Compound  Space group  Theory  Absorption cross section per unit volume of a small sphere in water from 400 to 700 nm [μm²/μm³]  Absorption cross section per unit volume of a small sphere in water from 700 to 1350 nm [μm²/μm³]
cubic AuRa4  Pm-3m, #221  r²SCAN  49  7.6
monoclinic Ag2Au3  C2/m, #12  r²SCAN  38  0.83
ThCu2Ge2  I4/mmm  r²SCAN  12  5.1
hexagonal Ca3Mg4  P63/m, #176  r²SCAN  39  2.8